Q: What does r²SCAN+U+rVV10, harmonic give for triclinic Hg2CrO5 (space group P-1, #2)?
A: The r2SCAN+U top-to-bottom frequency ratio of the first phonon gap (1 if gapless) is 1.08, the phonon zero-point energy E_ZP from r2SCAN with a Hubbard U correction is 62.7 meV/atom and the lattice vibrational entropy at 298 K from r²SCAN+U harmonic phonons is 221.6 J/(mol K).

Task: estimate the a learned potential, harmonic, at constant volume, on a structure that the potential relaxed and DFT didn't result for trigonal Mg2ZrBr6 (space group P3m1, #156).
Answer: constant-volume heat capacity C_V at 298 K (MLIP, harmonic approximation) 211.5 J/(mol K)

Q: What does a learned potential, harmonic, on a structure that the potential relaxed and DFT didn't give for monoclinic SrAl2Si2O8 (space group P21, #4) (element: Sr)?
A: The upper-to-lower edge frequency ratio of the lowest phonon band gap (machine-learning potential, 1 if no gap) is 1.11, the MLIP zero-point energy E_ZPE is 93.0 meV/atom, the vibrational entropy at 298 K from a machine-learning potential is 203 J/(mol K), the MLIP-predicted mean strontium phonon frequency is 133 cm^-1 and the 1D u_rms (Sr, 298 K, ML potential) is 0.096 Å.

Q: What does DFT-PBEsol give for hexagonal CuIr (space group P-6m2, #187)?
A: The standard entropy at 298.15 K is 72.36 J/(mol K).

Q: What does a learned potential, harmonic, at constant volume, on a structure that the potential relaxed and DFT didn't give for monoclinic Ta3As2O10F (space group C2, #5)?
A: The constant-volume heat capacity C_V at 298 K (MLIP, harmonic approximation) is 296 J/(mol K).

Q: What does r²SCAN+rVV10, harmonic give for LiAuCl2 (space group R-3m)?
A: The band-edge frequency ratio f_upper/f_lower of the first phononic bandgap calculated with r2SCAN (1 if no gap exists) is 1.18, the phonon zero-point energy computed with the r2SCAN functional is 34.2 meV/atom, the phonon entropy at 298 K calculated with r2SCAN is 146.8 J/(mol K) and the r2SCAN harmonic phonon heat capacity at 298 K is 91.6 J/(mol K).

Q: What does DFT-PBEsol give for rock-salt TaC (at 5 GPa)?
A: The mean linear thermal expansivity at 300 K is 4.870 10⁻⁶/K, the mode-averaged Grüneisen parameter at T = 300 K is 1.910, the molar heat capacity at constant pressure and 300 K is 36.82 J/(mol K) and the standard entropy at 298.15 K is 40.46 J/(mol K).
Experimentally, TaC (B1 (NaCl), Fm-3m) at ambient pressure has a linear thermal expansion coefficient of 6.3 10⁻⁶/K (MC_x). Experimentally, TaC (Fm-3m) at ambient pressure has a heat capacity of 36.72 J/(mol K) (300 K) and a standard entropy of 10.1 cal/(mol K) (298 K).

Task: estimate the harmonic phonons (r²SCAN+U, with PBE+U's Born charges) result for rhombohedral LaCrF6 (space group R-3, #148).
Answer: r2SCAN+U top-to-bottom frequency ratio of the first phonon gap (1 if gapless) 1.08, phonon zero-point energy E_ZP from r2SCAN with a Hubbard U correction 54.3 meV/atom, lattice vibrational entropy at 298 K from r²SCAN+U harmonic phonons 184.8 J/(mol K) and r2SCAN+U harmonic constant-volume heat capacity at 298 K 165.6 J/(mol K)